DFT results

formula  space group  system  functional  result  measured
CdCu2O2SiTe2  No. 5  -  HSE06 hybrid DFT  strong-absorption edge at α = 10 × 10⁴ cm⁻¹ 2.752 eV; R(589 nm) 25.92 %; index of refraction at 589 nm 3.070; extinction coefficient at 589 nm 0.111; index of refraction at 193 nm 1.964; extinction coefficient at 193 nm 1.684  -
LaLuN4O2Ta2  No. 42  -  MS1  strong-absorption edge at α = 10 × 10⁴ cm⁻¹ 1.973 eV; R(589 nm) 33.81 %; index of refraction at 589 nm 3.662; extinction coefficient at 589 nm 0.628; index of refraction at 193 nm 2.187; extinction coefficient at 193 nm 1.327  -
Mg2InSbO6  R3  +2% uniaxial strain along [0001]  GGA-PBEsol  strong-absorption edge at α = 10 × 10⁴ cm⁻¹ 3.382 eV; R(589 nm) 13.72 %; index of refraction at 589 nm 2.177; extinction coefficient at 589 nm 0.001; index of refraction at 193 nm 1.974; extinction coefficient at 193 nm 0.738  -
Cd3MnS3Se  No. 38  -  r2SCANh  strong-absorption edge at α = 10 × 10⁴ cm⁻¹ 3.415 eV; R(589 nm) 20.52 %; index of refraction at 589 nm 2.654; extinction coefficient at 589 nm 0.075; index of refraction at 193 nm 2.547; extinction coefficient at 193 nm 1.253  -
Cu2SbTe4Y  No. 10  -  r2SCAN meta-GGA  strong-absorption edge at α = 10 × 10⁴ cm⁻¹ 1.742 eV; R(589 nm) 50.02 %; index of refraction at 589 nm 5.137; extinction coefficient at 589 nm 1.857; index of refraction at 193 nm 1.389; extinction coefficient at 193 nm 1.901  -
AuO8P3  No. 12  -  DD-r2SCANH  strong-absorption edge at α = 10 × 10⁴ cm⁻¹ 8.877 eV; R(589 nm) 5.136 %; index of refraction at 589 nm 1.586; extinction coefficient at 589 nm 0.000; index of refraction at 193 nm 1.706; extinction coefficient at 193 nm 0.000  -
Cs2CuF6Rh  No. 225  -  HSE06 hybrid DFT  strong-absorption edge at α = 10 × 10⁴ cm⁻¹ 2.886 eV; R(589 nm) 8.741 %; index of refraction at 589 nm 1.839  -
AgRhSe2  No. 166  -  r2SCAN meta-GGA  strong-absorption edge at α = 10 × 10⁴ cm⁻¹ 0.721 eV; R(589 nm) 50.30 %; index of refraction at 589 nm 3.611; extinction coefficient at 589 nm 2.793; index of refraction at 193 nm 1.617; extinction coefficient at 193 nm 1.529  -
PbS  Amm2  -  EV93  strong-absorption edge at α = 10 × 10⁴ cm⁻¹ 1.991 eV; R(589 nm) 38.35 %; index of refraction at 589 nm 4.153; extinction coefficient at 589 nm 0.626; index of refraction at 193 nm 1.129; extinction coefficient at 193 nm 1.958  PbS (Fm-3m): refractive index = 3.88 (at 413.3 nm)
Bi2MgO6  No. 12  -  r2SCAN meta-GGA  strong-absorption edge at α = 10 × 10⁴ cm⁻¹ 1.994 eV; R(589 nm) 20.36 %; extinction coefficient at 589 nm 0.524; index of refraction at 193 nm 1.808  -
alpha-BaCu2Se2  -  (001)-plane biaxial strain: +1.5%  HSE06 hybrid DFT  strong-absorption edge at α = 10 × 10⁴ cm⁻¹ 2.848 eV; R(589 nm) 25.76 %; index of refraction at 589 nm 3.051; extinction coefficient at 589 nm 0.164; index of refraction at 193 nm 2.061; extinction coefficient at 193 nm 1.441  -